crystal & space group & case & functional & remark & result \\
\hline
tetragonal SnMgAg$_{2}$S$_{4}$ & P$\bar{4}$2m & - & r2SCAN + SOC & - & VB spin splitting 0.00 meV; VB spin-splitting coefficient α 0.08 eV Å; conduction-band spin splitting Δ$_{c}$ 0.00 meV; conduction-band spin-splitting coefficient α 0.11 eV Å \\
tetragonal Sn$_{4}$CuNi & P4/mmm & - & r2SCAN & - & interband imaginary permittivity ε″ at 3 eV 15; interband imaginary permittivity ε″ at 5 eV 6.0 \\
Na5TbMo4O16 & I41/a & - & r2SCAN & 4f levels left out & energy above the convex hull 0.0 meV atom⁻¹; D$_{calc}$ 4.12 g cm⁻³ \\
Sr2Cu3O5 & Cmmm & - & r2SCAN & - & VB1–VB2 splitting in the spin channel of the VBM 0.29 eV \\
orthorhombic MgSeO$_{3}$ & Pnma & - & r2SCAN shifted to the HSE06 gap & - & direct absorption onset at α = 1 μm⁻¹ 6.40 eV; calculated blueshift of the absorption onset from the bandgap 0.16 eV; direct absorption onset at α = 10 μm⁻¹ 6.49 eV; direct-transition absorption coefficient α(589 nm) 0.00 per μm; photovoltaic efficiency limit of a 0.5 μm film from direct optical transitions 0.0 % \\
rhombohedral RhSrBaGe (11$\bar{2}$0) surface & R3m & 8.6 Å thick film & mBEEF & - & calculated band gap 0.0 eV \\
tetragonal CrBaSe$_{2}$ & P4/nmm & - & r2SCAN+rVV10 & - & absolute value of the nuclear quadrupole coupling constant of chromium 11.6 MHz; highest-frequency Cr NQR line 5.82 MHz \\
Sc2Se3 & Pnma & +4.5% biaxial strain in the (001) plane & SevenNet-0 (machine-learned potential) & - & frequency of the lowest Γ-point optical mode (negative values denote imaginary frequencies) 44.51 1/cm \\
Pt7AlSi2 & I4/mmm & - & r2SCAN & - & worst-axis ρ$_{0λ}$ 20.1 ×10⁻¹⁶ Ω m² \\
RaPb(BO3)2 & R-3 & - & r2SCAN & - & energy above the convex hull 0.0 meV atom⁻¹; cohesive energy E$_{c}$ 5.66 eV atom⁻¹; D$_{calc}$ 6.42 g cm⁻³; formation energy with SOC -2.263 eV atom⁻¹ \\
orthorhombic Si$_{2}$CN$_{4}$ & Aea2 & Ga incorporated on the C sublattice (Ga$_\text{C}$) & DD-RSH-CAM & - & photoluminescence linewidth at 300 K for recombination of a conduction-band electron with the defect in charge state 0 0.70 eV \\
orthorhombic RuCrV$_{4}$ & Cmmm & - & r2SCAN & - & volume-specific absorption cross-section σ$_{abs}$/V of a small sphere in H₂O (400–700 nm) 7.9 μm²/μm³; volume-specific absorption cross-section σ$_{abs}$/V of a small sphere in H₂O (700–1350 nm) 3.6 μm²/μm³ \\
tetragonal VNbLaSi$_{2}$C & P4/mmm & superlattice, 2/2 stacking & OFR2 & doubtful: it includes the strain energy of another functional's geometry & E$_{f}$ -0.7 eV atom⁻¹ \\
orthorhombic BeRb$_{2}$H$_{4}$ & Pnma & - & r2SCAN & - & atomic volume 17 Å³ per atom \\
orthorhombic MnTl$_{2}$NaCl$_{5}$ & Cmc2$_{1}$ & - & r2SCAN+U+rVV10 & - & energy above the convex hull 56 meV atom⁻¹; D$_{calc}$ 4.64 g cm⁻³; formation energy with SOC -1.449 eV atom⁻¹ \\
post-aragonite BaCO$_{3}$ & - & F incorporated on the O sublattice (F$_\text{O}$), 4e site at (0.25, 0.55, 0.63), most favorable growth conditions for the defect & r2SCAN with HSE06 band edges & further charges may be stable & defect formation energy E^f for a mid-gap Fermi level 2.31 eV \\
6H-BaRuO3 & P63/mmc & at 600 K & r2SCAN & metallic, and in good metals electrons carry most of the heat; the lattice part leaves out scattering by electrons, so may be too high & κ$_{L}$ 1.6 W/m·K; lattice thermal conductivity without isotope scattering 1.6 W/m·K; phonon thermal conductivity κ$_{ph}$ in grains of size 100 nm 1.5 W/m·K; lattice thermal diffusivity 0.54 mm²/s; C$_{V}$ per unit volume 2.92 MJ/(m³ K); specific-heat-weighted anharmonic phonon linewidth in percent of frequency 7.4 \\
rhombohedral IrY$_{2}$Te & R3m & - & r2SCAN+rVV10 & - & lightness (L*) 67; a* -2; yellowness (b*) -4; C* (CIELAB color) 5 \\
Sr2CoTcO6 & P-1 & - & r2SCAN+U & - & hole eff. mass (9° from [1$\bar{1}$0]) 2.5 m_0; hole effective mass at 9° from the normal to the ab plane 4.5 m_0; hole eff. mass (3° from [110]) 14 m_0 \\
ZrTiCu & I4mm & - & r2SCAN & - & n(Zr 4d) per atom summed over filled states 3.3; centroid of the occupied Zr 4d PDOS (E$_{F}$ = 0) -1.66 eV; n(Ti 3d) per atom summed over filled states 2.9; centroid of the occupied Ti 3d PDOS (E$_{F}$ = 0) -1.55 eV; n(Cu 3d) per atom summed over filled states 9.6; centroid of the occupied Cu 3d PDOS (E$_{F}$ = 0) -3.61 eV \\
triclinic Ti$_{3}$Bi$_{6}$TeO$_{18}$ & P1 & Te-site vacancy (V$_\text{Te}$) & r2SCAN with HSE06 band edges & - & ZPL energy for electron capture by the -2 charge state 2.03 eV; reorganisation energy λ for electron capture by a centre of charge -2 1.30 eV \\
orthorhombic Fe$_{3}$B$_{2}$ & Immm & - & r2SCAN & - & elastic constant C$_{11}$ 323 GPa; elastic constant C$_{12}$ 154 GPa; elastic constant C$_{13}$ 192 GPa; elastic constant C$_{22}$ 438 GPa; elastic constant C$_{23}$ 83.1 GPa; elastic constant C$_{33}$ 358 GPa \\
cubic ZnRuMnV & F$\bar{4}$3m & - & r2SCAN & - & R(450 nm) 54 %; R(550 nm) 52 %; R(633 nm) 51 %; R(650 nm) 51 % \\
monoclinic C$_{6}$H$_{6}$N$_{2}$O$_{8}$U & Pc & - & r2SCAN+rVV10 & - & ratio of bulk modulus to shear modulus 1.81; longitudinal wave velocity 3.62 km/s; v$_{t}$ 2.04 km/s; Debye velocity 2.27 km/s; Debye temperature (Θ$_{D}$) 311 K; κ$_{L}$,min 0.91 W/m·K \\